[PBEsol+DMFT] CoAg3Zn4 (space group P4/mmm), (110) surface, 8.0 Å film: γel = 34.256 mJ/(mol K²)
[PBEsol+DMFT] AlFe2Si (space group No. 225): γel = 11.784 mJ/(mol K²)
[PBEsol+DMFT] VRu2TiN4 (space group No. 156): γel = 9.360 mJ/(mol K²)
[PBEsol+DMFT] BaSrCaRuO6 (space group I-4): γel = 50.05 mJ/(mol K²)
[PBEsol+DMFT] Ni8N (space group Fm-3m): γel = 83.430 mJ/(mol K²)
[PBEsol+DMFT] RuPt8 (space group No. 139): γel = 47.718 mJ/(mol K²)
[PBEsol+DMFT] Fe3CoIn4 (space group No. 123): γel = 105.12 mJ/(mol K²)
[PBEsol+DMFT] VTi2SiC4 (space group No. 156): γel = 11.992 mJ/(mol K²)